{"formula": "InRuScTi", "sg": "P4mm, No. 99", "xc": "PET-MAD-S 1.6 (machine-learned potential)", "unit cell volume (Z = 1) [Å³]": 73.63, "volume per atom [Å³]": 18.41}
{"formula": "Al₄C₁₁Zr₈", "sg": "P6₃/mmc, No. 194", "xc": "r2SCAN meta-GGA", "cell volume V [Å³]": 570.9, "number of atoms in the cell": 46}
{"formula": "AlHf₂Re₃", "sg": "P6₃/mmc, No. 194", "xc": "r2SCAN meta-GGA", "unit-cell volume (Z = 2) [Å³]": 202.7}
{"formula": "Ge5Si3", "sg": "P3m1", "xc": "GFN1-xTB (tight binding)", "unit cell volume [Å³]": 187.6, "number of formula units Z": 1}